Calculated properties

When ZrVSi$_2$ (zirconium vanadium silicide) (Pmmm) is calculated with r2SCAN meta-GGA, the unit cell volume is 61.63 Å³ and the number of atoms in the cell is 4. When rock-salt BaO (Fm-3m) is calculated with PET-OMAD-S (machine-learned potential), the unit-cell volume (Z = 4) is 167.3 Å³. We ran MACE-MPA-0 (machine-learned potential) on intermetallic Mn$_2$Fe$_5$Co (Imm2) and found that its unit cell volume (Z = 2) is 174.4 Å³. We ran r²SCAN+rVV10 on RbBiMgMnO$_6$ (P312) and found that its volume of the unit cell (10 atoms) is 161.3 Å³ and its volume per atom is 16.13 Å³. We ran PBE+D3(BJ) on AlBP$_2$ (P-6m2) and found that its cell volume V (4 atoms) is 78.15 Å³. We ran DFT (PBE) on intermetallic CoNiCu (P3m1) and found that its unit cell volume (3 atoms) is 33.68 Å³. When Li$_2$ICl (P4/mmm) is calculated with PET-OMAD-S (machine-learned potential), the volume of the conventional unit cell is 86.09 Å³, the number of formula units Z is 1 and the volume per atom is 21.52 Å³. We ran DFT (PBEsol) on Sr2TiSnO6 (P4/mmm) and found that its cell volume (10 atoms) is 126.1 Å³. When CoP3 (Im-3) is calculated with r²SCANh, the unit cell volume (Z = 8) is 450.9 Å³ and the volume per atom is 14.09 Å³. When Cs$_2$Ag$_2$ThS$_4$ (cesium silver thorium sulfide) (C2/m) is calculated with r²SCAN+rVV10, the unit cell volume is 497.2 Å³ and the number of atoms in the cell is 18. We ran r2SCAN meta-GGA on ScZn2Te3H (P-6m2) and found that its conventional cell volume is 144.8 Å³, its number of atoms in the cell is 7 and its volume per atom is 20.68 Å³. We ran DFT-LDA on InGa$_2$As$_3$ (indium gallium arsenide) (P6$_3$mc) and found that its unit cell volume is 287.1 Å³ and its number of atoms in the cell is 12. When GdAg$_2$Si$_2$ (gadolinium silver silicide) (I4/mmm) is calculated with r2SCAN meta-GGA, the volume of the unit cell is 185.7 Å³ and the number of atoms in the cell is 10. When Mg$_2$Zn$_3$O$_5$ (magnesium zinc oxide) (C2/m) is calculated with DFT (PBE), the unit cell volume is 199.2 Å³ and the number of formula units Z is 2. We ran r2SCAN meta-GGA on intermetallic Ru$_4$Ga (I4/m) and found that its cell volume (Z = 2) is 137.1 Å³ and its volume per atom is 13.71 Å³. When ZnSnF$_6$ (zinc tin fluoride) (R-3) is calculated with r²SCAN+rVV10, the unit-cell volume (hexagonal axes) is 303.8 Å³, the number of formula units Z is 3 and the volume per atom is 12.66 Å³.